Calculated properties

Compound  Theory  Remark  Interfacial cleavage energy [J/m^2]  Adhesion energy W<sub>ad</sub> (capped at twice the metal's surface energy) [J/m^2]  Contact angle (CA) [°]
Mo(110)/A-type sesquioxide-structured La<sub>2</sub>O<sub>3</sub>(0001) stack  r2SCAN+rVV10  this method failed a lab check: a work of adhesion's change between two substrates  1.62  1.62  121